Simulation summary

DFT-HSE06 run on orthorhombic BaAg₂P₄ (No. 70) finished: unit cell volume = 1302 Å³, number of formula units Z = 8, volume per atom = 23.25 Å³
DFT-PBEsol run on cubic La₃SnO (No. 221) finished: unit cell volume = 123.9 Å³, number of atoms in the cell = 5
PET-OMAD-S (machine-learned potential) run on triclinic Au₁₀SnGe (No. 2) finished: cell volume V = 210.4 Å³, number of formula units Z = 1
DFT-r2SCAN run on monoclinic CaAsPN₄ (No. 9) finished: unit cell volume (28 atoms) = 353.7 Å³, volume per atom = 12.63 Å³
r²SCAN0 run on rhombohedral Ba₃Dy₄O₉ (No. 155) finished: cell volume V (hexagonal axes) = 807.8 Å³, number of atoms in the cell = 48
r²SCAN+rVV10 run on monoclinic K₈SrPb₃Cl₁₆ (No. 12) finished: cell volume (56 atoms) = 1711 Å³, volume per atom = 30.55 Å³
r²SCAN0 run on orthorhombic RbLiCl₂ (No. 63) finished: unit cell volume = 426.2 Å³, number of formula units Z = 4
HSE03 run on orthorhombic TaWSi₂ (No. 38) finished: unit cell volume (Z = 2) = 117.3 Å³
DFT-r2SCAN run on orthorhombic SrCaNb₂O₆ (No. 26) finished: unit cell volume = 253.4 Å³, number of atoms in the cell = 20
DFT-PBEsol run on rhombohedral CuInF₄ (No. 166) finished: unit cell volume (hexagonal axes) = 218.8 Å³, number of formula units Z = 3
DFT-r2SCAN run on tetragonal Ti₂Pd₉Sb (No. 123) finished: cell volume (12 atoms) = 183.1 Å³
vdW-DF-C09 run on stishovite (SiO₂) (No. 136) finished: unit cell volume = 47.82 Å³, number of atoms in the cell = 6, volume per atom = 7.970 Å³
PW91 run on hexagonal Li₉Si₄ (No. 194) finished: volume of the conventional unit cell = 396.4 Å³, number of atoms in the cell = 26
DFT-PBEsol run on hexagonal Mo₂AlN (No. 194) finished: unit cell volume = 100.5 Å³, number of atoms in the cell = 8, volume per atom = 12.56 Å³
PET-MAD-S 1.6 (machine-learned potential) run on tetragonal BaCdSbF (No. 129) finished: cell volume (Z = 2) = 206.8 Å³
DFT-r2SCAN run on RbNbO2Br2 (Amm2) finished: unit-cell volume (12 atoms) = 288.6 Å³